First-principles data

1. alpha-niobium dioxide, O vacancy defect, site 16f at 0.12 0.01 0.26: DD-RSH-CAM (remark: further charges may be stable; The perfect crystal gains by a distortion that a defect or a carrier set off in another calculation, so it is probably unstable at 0 K, and these numbers are for the undistorted form) transition level above valence band (+2/+1) 0.56 eV, transition level below conduction band (+2/+1) 0.96 eV, transition level above valence band (+1/0) 0.80 eV, transition level below conduction band (+1/0) 0.72 eV, transition level above valence band (0/-1) 1.32 eV, transition level below conduction band (0/-1) 0.20 eV
2. gamma-tin nitride, Sn self-interstitial: DD-RSH-CAM (remark: further charges may be stable) transition level above valence band (+4/+3) 1.54 eV, transition level below conduction band (+4/+3) 0.12 eV, transition level above valence band (+3/+2) 1.59 eV, transition level below conduction band (+3/+2) 0.07 eV, transition level above valence band (+2/+1) 1.63 eV, transition level below conduction band (+2/+1) 0.03 eV
3. tin(IV) sulfite [P21/c], interstitial Cu atom: r2SCAN with HSE06 band edges transition level above valence band (+2/+1) 1.06 eV, transition level below conduction band (+2/+1) 3.32 eV
4. scheelite calcium tungstate, Li-for-Ca substitution: HSE06 hybrid DFT (remark: further charges may be stable) transition level above valence band (+1/-1) 0.84 eV, transition level below conduction band (+1/-1) 4.85 eV
5. AlVO4 [P-1], O vacancy, site 2i at 0.16 0.37 0.67: r2SCAN with HSE06 band edges (remark: further charges may be stable) transition level above valence band (+2/+1) 2.10 eV, transition level below conduction band (+2/+1) 2.62 eV, transition level above valence band (+1/0) 3.54 eV, transition level below conduction band (+1/0) 1.17 eV
6. Nb2Se9 [P-1], Sb-for-Se substitution, site 2i at 0.08 0.84 0.17: DD-RSH-CAM transition level above valence band (0/-1) 0.75 eV, transition level below conduction band (0/-1) 0.89 eV
7. Cd3TeS2 [Fdd2], S antisite on the Cd site, site 16b at 0.02 0.08 0.51: HSE06 hybrid DFT (remark: further charges may be stable) transition level above valence band (-1/-2) 1.49 eV, transition level below conduction band (-1/-2) 0.18 eV
8. baddeleyite-type hafnium oxide, Zr–vacancy defect pair (Zr_Hf–Vac_Hf): HSE06 hybrid DFT (remark: the host may rearrange around Zr_Hf–v_Hf(-1); Zr_Hf–v_Hf(-4) may not be converged) transition level above valence band (-1/-4) 2.08 eV, transition level below conduction band (-1/-4) 3.61 eV
9. low quartz (silica), Zr–vacancy defect pair (Zr_Si–Vac_Si): PBE0 (remark: Zr_Si–v_Si(-2) can rearrange into a lower defect; Zr_Si–v_Si(-2) may not be converged; Zr_Si–v_Si can rearrange into a lower defect) transition level above valence band (-1/-2) 6.32 eV
10. Cu2SiS3 [Cmc21], Al on Si's site: r2SCAN with HSE06 band edges transition level above valence band (0/-1) 0.12 eV, transition level below conduction band (0/-1) 2.27 eV
11. spinel ZnGa2O4 [Fd-3m], N on O's site: r2SCAN with HSE06 band edges transition level above valence band (0/-1) 2.08 eV, transition level below conduction band (0/-1) 2.31 eV
12. MgCdSe2 [R3m], Al on Mg's site: r2SCAN+rVV10 with HSE06 band edges transition level above valence band (+1/0) 2.27 eV, transition level below conduction band (+1/0) 0.04 eV
13. InNbO4 [C2/m], Nb on In's site: r2SCAN with HSE06 band edges transition level above valence band (+2/+1) 3.66 eV, transition level above valence band (+1/0) 4.04 eV, transition level above valence band (0/-1) 4.76 eV
14. cristobalite-like germanium diselenide [I-42d], Sb-for-Ge substitution: HSE06 hybrid DFT (remark: further charges may be stable) transition level above valence band (+1/-1) 1.26 eV, transition level below conduction band (+1/-1) 1.21 eV
15. zircon-type LuVO4 [I41/amd], interstitial Lu: r2SCAN with HSE06 band edges (remark: further charges may be stable) transition level above valence band (+3/+2) 2.66 eV, transition level below conduction band (+3/+2) 1.82 eV, transition level above valence band (+2/+1) 3.24 eV, transition level below conduction band (+2/+1) 1.24 eV
16. Al4CO4 [Cmc21], interstitial H: r2SCAN with HSE06 band edges transition level above valence band (+1/-1) 3.58 eV, transition level below conduction band (+1/-1) 1.60 eV